DFT results

crystal	space group	case	theory	result
tetragonal Cs2SrPbBr6 (cesium strontium lead bromide)	P4/mmm	-	r2SCAN+rVV10	hole mass (in the ab plane) 0.20 m_e; hole mass (along c) 2.0 m_e
tetragonal ordered Si0.125Ge0.875	P-4m2	pressure: 2 GPa	AK13	computed smallest direct gap 1.212 eV
monoclinic KAg2Sb2 (potassium silver antimonide)	C2/m	-	r2SCAN+rVV10	interband ε2 (0.5 eV) 5.8; interband ε2 (0.75 eV) 6.6; interband ε2 (1 eV) 7.0; interband ε2 (1.25 eV) 5.3; interband ε2 (1.5 eV) 6.2; interband ε2 (2 eV) 15
Pr3WO6Cl3	P63/m	at 300 K	DFT-r2SCAN	lattice thermal conductivity 3.3 W/(m K); isotopically pure lattice thermal conductivity 3.3 W/(m K); lattice thermal conductivity in 100 nm grains 2.4 W/(m K); lattice thermal diffusivity 1.5 mm²/s; isochoric heat capacity 2.16 MJ/(m³ K); heat capacity weighted anharmonic linewidth percent of frequency 2.0